First-principles data

Sr<sub>4</sub>TaSbN<sub>2</sub>O<sub>6</sub> in Amm2 | PBEsol | cell volume V (Z = 2): 409.2 Å³
matlockite (PbFCl) in P4/nmm | PET-MAD-S 1.6 (machine-learned potential) | cell volume V (Z = 2): 123.0 Å³
In<sub>6</sub>AlIrSiO<sub>8</sub> in F-43m | PBE | cell volume V: 1030 Å³ | number of atoms in the cell: 68
ordered Mg<sub>0.2</sub>Hg<sub>0.4</sub>Zn<sub>0.4</sub>Se in I-4m2 | PET-MAD-S 1.6 (machine-learned potential) | cell volume V: 522.1 Å³ | number of atoms in the cell: 20 | volume per atom: 26.10 Å³
ordered PbHf<sub>0.5</sub>Ti<sub>0.5</sub>O<sub>3</sub> in Amm2 | PBEsol | cell volume V: 264.6 Å³ | number of atoms in the cell: 20
Ag-In-Bi compound AgInBi<sub>2</sub> in P4/mmm | r2SCAN+rVV10 | cell volume V: 106.1 Å³ | number of formula units Z: 1
Cr<sub>2</sub>MnGe (chromium manganese germanide) in I4/mmm | r²SCAN | cell volume V: 220.3 Å³ | number of atoms in the cell: 16
Zr4Se2Te3S3 in Cm | r2SCAN+D3(BJ) | cell volume V: 656.4 Å³ | number of atoms in the cell: 24 | volume per atom: 27.35 Å³
In2Ga2As3Sb in Cmm2 | PET-OMat-S (machine-learned potential) | cell volume V: 452.1 Å³ | number of formula units Z: 2 | volume per atom: 28.26 Å³
InBiSe<sub>2</sub> (indium bismuth selenide) in Pm | PBEsol | cell volume V (Z = 2): 212.8 Å³ | volume per atom: 26.60 Å³
orthorhombic SrBiCuO3 in Cmcm, No. 63 | PBE | cell volume V: 372.3 Å³ | number of formula units Z: 4 | volume per atom: 15.51 Å³
Ni<sub>4</sub>Al<sub>3</sub>Ge (nickel aluminum germanide) in Im-3m | r²SCAN | cell volume V: 188.6 Å³ | number of formula units Z: 2 | volume per atom: 11.79 Å³
KCN in Imm2 | r2SCAN+rVV10 | cell volume V (Z = 2): 132.0 Å³ | volume per atom: 22.00 Å³
CdHgZnSe<sub>3</sub> (cadmium mercury zinc selenide) in Imm2 | PBEsol | cell volume V (Z = 2): 316.9 Å³ | volume per atom: 26.41 Å³
LiBO2 in I-42d | r²SCAN | cell volume V (16 atoms): 114.1 Å³ | volume per atom: 7.130 Å³
NbMo5Pt2 in P-4m2 | PBEsol | cell volume V (Z = 1): 123.9 Å³
zinc-blende BeS in F-43m | LDA | cell volume V: 110.3 Å³ | number of formula units Z: 4 | volume per atom: 13.79 Å³
Mg-Dy-Mn compound Mg<sub>2</sub>Dy<sub>3</sub>Mn<sub>13</sub> in C2/m | PBE | cell volume V: 553.3 Å³ | number of atoms in the cell: 36 | volume per atom: 15.37 Å³
Li-Ir-Ga compound Li<sub>2</sub>IrGa in F-43m | LDA | cell volume V: 202.9 Å³ | number of atoms in the cell: 16 | volume per atom: 12.68 Å³
ZrCl<sub>4</sub> (zirconium chloride) in P2/c | r2SCAN0 | cell volume V (10 atoms): 295.7 Å³
ZnAs (zinc arsenide) in Pbca | r2SCAN0 | cell volume V: 309.3 Å³ | number of atoms in the cell: 16 | volume per atom: 19.33 Å³
scheelite-type PbMoO<sub>4</sub> | PET-OMAD-S (machine-learned potential) | cell volume V (Z = 4): 353.5 Å³
Pt-Rh compound PtRh in R-3m | BEEF-vdW | cell volume V (hexagonal axes, 6 atoms): 90.65 Å³ | volume per atom: 15.11 Å³
Ca<sub>2</sub>AlTaO<sub>6</sub> (calcium aluminum tantalum oxide) in I4/m | r²SCAN | cell volume V: 222.0 Å³ | number of atoms in the cell: 20 | volume per atom: 11.10 Å³
ZrTi2InB in P4/mmm | r²SCAN | cell volume V: 87.80 Å³ | number of atoms in the cell: 5 | volume per atom: 17.56 Å³
hcp Y in P63/mmc | r2SCAN, at 300 K with vibrations | cell volume V (2 atoms): 68.04 Å³ | volume per atom: 34.02 Å³
YIr<sub>4</sub>B<sub>4</sub> (yttrium iridium boride) in P4<sub>2</sub>/n | r²SCAN | cell volume V: 229.0 Å³ | number of formula units Z: 2 | volume per atom: 12.72 Å³
Sc-Cd-Au compound ScCdAu<sub>4</sub> in F-43m | r²SCAN | cell volume V (Z = 4): 461.8 Å³ | volume per atom: 19.24 Å³
Zr<sub>3</sub>Pt<sub>2</sub>NiGe<sub>3</sub> (zirconium platinum nickel germanide) in P3m1 | HSE06 | cell volume V (Z = 1): 166.7 Å³ | volume per atom: 18.52 Å³
ScInO<sub>3</sub> (scandium indium oxide) in R-3 | r²SCAN | cell volume V (hexagonal axes): 366.3 Å³ | number of atoms in the cell: 30
LiAgFeNi<sub>3</sub>O<sub>8</sub> in R3m | MACE-MPA-0 (machine-learned potential) | cell volume V (hexagonal axes, Z = 3): 454.3 Å³ | volume per atom: 10.82 Å³
tetragonal KZn4AsP2 in P4/mmm, No. 123 | r2SCANh | cell volume V: 165.8 Å³ | number of atoms in the cell: 8